With r2SCAN meta-GGA, we obtain for Ge on (111) Si with Sb substitution for either Ge or Si at the interface (1.95×10¹⁴ per cm²) an energy with respect to the main interfacial site when replacing Si in the silicon interior of -0.03 eV, an energy at the substitutional site in the sixth Si atomic layer relative to the main interface site of -0.02 eV, a solute energy relative to the main interface site (Si site, third atomic layer on the Si side) of 0.00 eV, a solute energy relative to the main interface site (Si site, second atomic layer on the Si side) of 0.05 eV, an energy with respect to the main interfacial site when replacing Si in the first atomic layer of silicon of 0.03 eV and a solute energy relative to the main interface site (Ge site, second atomic layer on the Ge side) of 0.14 eV.
Calculations on (001)-oriented ZrSi contact on (111)-oriented silicon, with indium substituted for silicon at the interface (1.95×10¹⁴ per cm²) with HSE06 hybrid DFT (remark: the contact is strongly strained; an idealized interface; the same calculation in r2SCAN failed its lab check) yield an energy with respect to the main interfacial site when replacing Si in the silicon interior of 1.08 eV, a solute energy relative to the main interface site (Si site, third atomic layer on the Si side) of 0.67 eV, a solute energy relative to the main interface site (Si site, second atomic layer on the Si side) of 0.00 eV and a dopant energy on the Si sublattice deep inside ZrSi, relative to the primary interface site of 1.54 eV.
With r2SCAN meta-GGA, we obtain for Al substituting for Ga or In at the In$_{0.5}$Ga$_{0.5}$P/GaAs(001) interface (1.56×10¹⁴ per cm²) a dopant energy on the In sublattice deep inside In$_{0.5}$Ga$_{0.5}$P, relative to the primary interface site of -0.05 eV and a dopant energy on the Ga sublattice deep inside In$_{0.5}$Ga$_{0.5}$P, relative to the primary interface site of -0.07 eV.
Calculations on Ni in place of Ti at the interface of C54-TiSi2(010) on Si(001) (1.35×10¹⁴ per cm²) with HSE06 hybrid DFT (remark: another sort of site lies lower; the contact is strongly strained; an idealized interface; the same calculation in r2SCAN failed its lab check) yield a total-energy difference for the dopant on an Ti site in the first atomic plane of C54-phase TiSi$_{2}$, referenced to the main interface site of 0.00 eV, an energy with respect to the main interfacial site when replacing Si in the first atomic layer of silicon of -1.04 eV, a relative energy of a dopant substituting for Ti in the 2nd atomic layer of C54 TiSi$_{2}$ (main interface site = 0) of 0.29 eV and a −E$_{seg}$ for a dopant on the Ti site in bulk C54-TiSi$_{2}$, with E$_{seg}$ = E(main interface site) − E(bulk) of 1.49 eV.
With HSE06 hybrid DFT, we obtain for Te in place of Ge or Si at the interface of Ge on Si(110) (1.59×10¹⁴ per cm²) an energy with respect to the main interfacial site when replacing Si in the silicon interior of 0.21 eV, an energy with respect to the main interfacial site when replacing Ge in the first atomic layer of germanium of 0.10 eV, a solute energy relative to the main interface site (Ge site, second atomic layer on the Ge side) of 0.00 eV and an energy with respect to the main interfacial site when replacing Ge in the germanium interior of -0.05 eV.
With r2SCAN meta-GGA, we obtain for an interfacial Sb_Ge or Sb_Si defect in the Si$_{0.75}$Ge$_{0.25}$/Si(001) heterostructure (1.69×10¹⁴ per cm²) (remark: the alloy is an ordered stand-in) an energy with respect to the main interfacial site when replacing Si in the silicon interior of 0.02 eV, an energy at the substitutional site in the sixth Si atomic layer relative to the main interface site of 0.02 eV, a solute energy relative to the main interface site (Si site, third atomic layer on the Si side) of 0.01 eV, a solute energy relative to the main interface site (Si site, second atomic layer on the Si side) of 0.01 eV, an energy with respect to the main interfacial site when replacing Si in the first atomic layer of silicon of 0.04 eV and an energy for Si-site substitution in the second Si$_{0.75}$Ge$_{0.25}$ atomic layer with respect to the main interfacial site of 0.04 eV.
With r2SCAN meta-GGA, we obtain for an interstitial Br atom at the Si$_{0.5}$Ge$_{0.5}$-on-Si(110) interface (1.19×10¹⁴ per cm²) (remark: another sort of site lies lower; the alloy is an ordered stand-in) an energy of an interstitial in Si away from the interface, relative to the main interface site of 0.20 eV, an energy with respect to the main interfacial site when replacing Si in the silicon interior of -0.07 eV, an E(Ge site, 1st atomic layer of Si$_{0.5}$Ge$_{0.5}$) − E(main interface site) of -0.25 eV, an interfacial interstitial energy relative to the main interface site of 0.00 eV, an energy for Ge-site substitution in the second Si$_{0.5}$Ge$_{0.5}$ atomic layer with respect to the main interfacial site of -0.20 eV and a dopant energy on the Ge sublattice deep inside Si$_{0.5}$Ge$_{0.5}$, relative to the primary interface site of -0.22 eV.
With r2SCAN meta-GGA, we obtain for Ga replacing Si at the interface between Si(111) and SiO$_{2}$, graded interface structure (1.95×10¹⁴ per cm²) (remark: energies inside the insulator are largely the cost of charging the slab; an idealized interface; this method failed its lab check) an energy with respect to the main interfacial site when replacing Si in the silicon interior of 0.05 eV, an energy at the substitutional site in the sixth Si atomic layer relative to the main interface site of 0.04 eV, a solute energy relative to the main interface site (Si site, third atomic layer on the Si side) of 0.00 eV, an energy with respect to the main interfacial site when replacing Si in the first atomic layer of silicon of 0.38 eV, a solute energy relative to the main interface site (Si site, second atomic layer on the Si side) of 0.15 eV and a dopant energy on the Si sublattice deep inside SiO$_{2}$, relative to the primary interface site of 4.62 eV.
Calculations on substitutional C on the As site at the Au(001)/GaAs(001) interface (1.56×10¹⁴ per cm²) with HSE06 hybrid DFT (remark: an idealized interface; the same calculation in r2SCAN failed its lab check on Si and Ge) yield a dopant energy on the As sublattice deep inside GaAs, relative to the primary interface site of 0.65 eV, an energy on the As site in the fourth atomic layer of GaAs relative to the main interface site of 0.14 eV and an energy for As-site substitution in the second GaAs atomic layer with respect to the main interfacial site of 0.00 eV.
Calculations on (212)-oriented NiSi contact on (001)-oriented silicon, with carbon substituted for silicon at the interface (1.69×10¹⁴ per cm²) with HSE06 hybrid DFT (remark: another sort of site lies lower; the contact is strongly strained; an idealized interface; the same calculation in r2SCAN failed its lab check) yield an energy with respect to the main interfacial site when replacing Si in the silicon interior of 0.34 eV, a solute energy relative to the main interface site (Si site, third atomic layer on the Si side) of 0.00 eV and a dopant energy on the Si sublattice deep inside NiSi, relative to the primary interface site of 2.65 eV.
Calculations on Tl substituting for Ge or Si at the interface between Si$_{0.5}$Ge$_{0.5}$ and the Ge(001) substrate (1.55×10¹⁴ per cm²) with HSE06 hybrid DFT (remark: the alloy is an ordered stand-in) yield an energy with respect to the main interfacial site when replacing Ge in the germanium interior of -0.01 eV, a solute energy relative to the main interface site (Ge site, third atomic layer on the Ge side) of 0.00 eV, a solute energy relative to the main interface site (Ge site, second atomic layer on the Ge side) of 0.01 eV and a dopant energy on the Si sublattice deep inside Si$_{0.5}$Ge$_{0.5}$, relative to the primary interface site of 0.21 eV.